Simulation summary

We ran r2SCAN meta-GGA on Ta<sub>2</sub>FeRu (space group Fm-3m) and found that its cell volume (16 atoms) is 243.0 Å³ and its volume per atom is 15.19 Å³.
We ran PET-OMAD-S (machine-learned potential) on Ti<sub>2</sub>SiGe (space group C2/m) and found that its cell volume (8 atoms) is 118.5 Å³ and its volume per atom is 14.82 Å³.
We ran DFT (PBEsol) on Zr<sub>6</sub>PtAg (space group Pm-3) and found that its cell volume is 160.2 Å³ and its number of atoms in the cell is 8.
We ran GFN1-xTB (tight binding) on SnSiGe2 (space group Pm) and found that its cell volume is 302.8 Å³ and its number of atoms in the cell is 12.
When CoN (space group P6<sub>3</sub>mc) is calculated with r2SCAN meta-GGA, the cell volume is 37.65 Å³, the number of atoms in the cell is 4 and the volume per atom is 9.413 Å³.
When SrBi<sub>2</sub>S<sub>4</sub> (space group R-3m) is calculated with r2SCAN+D3(BJ), the cell volume (hexagonal axes, Z = 3) is 555.5 Å³.
When PbSiO4 (space group I41md) is calculated with DFT (PBEsol), the cell volume is 262.4 Å³ and the number of atoms in the cell is 24.
When Li<sub>2</sub>O (space group P4<sub>2</sub>/mnm) is calculated with PBEsol+D3(BJ), the cell volume (Z = 2) is 53.97 Å³.
When GaSc<sub>2</sub>N<sub>3</sub> (space group P-3m1) is calculated with PET-OMAD-S (machine-learned potential), the cell volume is 63.33 Å³, the number of atoms in the cell is 6 and the volume per atom is 10.56 Å³.
When Sr<sub>4</sub>TeSe<sub>3</sub> (space group Pm-3m) is calculated with PET-OMat-S (machine-learned potential), the cell volume is 264.8 Å³ and the number of atoms in the cell is 8.
When MnFeCo<sub>3</sub>Ni<sub>3</sub> (space group P-4m2) is calculated with MACE-MPA-0 (machine-learned potential), the cell volume (Z = 1) is 91.12 Å³.
When Sr<sub>2</sub>RuAlS<sub>6</sub> (space group Fm-3m) is calculated with DFT (PBEsol), the cell volume is 810.8 Å³ and the number of atoms in the cell is 40.
When Sr<sub>2</sub>GaSnN (space group P2<sub>1</sub>/m) is calculated with r2SCAN+rVV10, the cell volume is 245.7 Å³ and the number of atoms in the cell is 10.
We ran PET-MAD-S 1.6 (machine-learned potential) on delta-AuSn and found that its cell volume is 91.83 Å³ and its number of atoms in the cell is 4.
When NaCl-type MgTe is calculated with DFT (PBEsol), the cell volume (8 atoms) is 206.1 Å³ and the volume per atom is 25.76 Å³.
When Y2Hf4O11 (space group P-1) is calculated with DFT (PBE), the cell volume (17 atoms) is 210.5 Å³.
When monoclinic ZrO2 (space group P21/c) is calculated with rigid-ion Morse (force field), the cell volume (Z = 4) is 141.6 Å³ and the volume per atom is 11.80 Å³.
We ran DFT (PBE) on In5GaAsN5 (space group Cm) and found that its cell volume is 411.6 Å³ and its number of formula units Z is 2.
We ran DFT (PBEsol) on Y<sub>3</sub>SeS<sub>2</sub> (space group P-3m1) and found that its cell volume is 127.3 Å³, its number of formula units Z is 1 and its volume per atom is 21.22 Å³.
When Pd<sub>5</sub>Ag<sub>2</sub>Te (space group I4mm) is calculated with SevenNet-0 (machine-learned potential), the cell volume is 272.2 Å³ and the number of formula units Z is 2.
We ran r2SCANh on Ag<sub>4</sub>NiIr<sub>3</sub>(SO<sub>4</sub>)<sub>8</sub> (space group P-1) and found that its cell volume is 601.4 Å³ and its number of formula units Z is 1.
We ran DFT (PBE) on SrCd<sub>2</sub>Sb<sub>2</sub> (space group P-3m1) and found that its cell volume is 156.9 Å³, its number of formula units Z is 1 and its volume per atom is 31.39 Å³.
When NbGeSb (space group P4/nmm) is calculated with r2SCAN meta-GGA, the cell volume is 114.8 Å³ and the number of atoms in the cell is 6.
When CsVI<sub>3</sub> (space group P6<sub>3</sub>/mmc) is calculated with SevenNet-0+D3(BJ) (machine-learned potential) (remark: not the ground state), the cell volume (Z = 2) is 379.2 Å³.
We ran HSE06 hybrid DFT on Sn<sub>4</sub>ZnTe<sub>5</sub> (space group I4) and found that its cell volume (Z = 2) is 620.3 Å³ and its volume per atom is 31.01 Å³.
We ran r2SCAN+rVV10 on YCuTeS (space group P21/c) and found that its cell volume is 341.9 Å³, its number of atoms in the cell is 16 and its volume per atom is 21.37 Å³.
We ran Stillinger-Weber (force field) on Zn<sub>6</sub>S<sub>5</sub>Te (space group P3m1) and found that its cell volume is 257.9 Å³, its number of formula units Z is 1 and its volume per atom is 21.49 Å³.
We ran DFT (PBEsol) on Mo<sub>3</sub>Al (space group Pm-3m) and found that its cell volume is 60.58 Å³ and its number of atoms in the cell is 4.
When ScGa<sub>2</sub>Al<sub>3</sub>N<sub>6</sub> (space group P3m1) is calculated with DFT (PBEsol), the cell volume (12 atoms) is 136.5 Å³ and the volume per atom is 11.37 Å³.
We ran r2SCAN meta-GGA on Cu<sub>4</sub>GeP<sub>10</sub> (space group R3m) and found that its cell volume (hexagonal axes) is 810.5 Å³ and its number of atoms in the cell is 45.
When RbLiNpSe<sub>3</sub> (space group Cmcm) is calculated with r2SCAN+rVV10, the cell volume is 670.3 Å³, the number of formula units Z is 4 and the volume per atom is 27.93 Å³.
When FePtCu<sub>2</sub> (space group P4mm) is calculated with HSE06 hybrid DFT, the cell volume (4 atoms) is 52.94 Å³.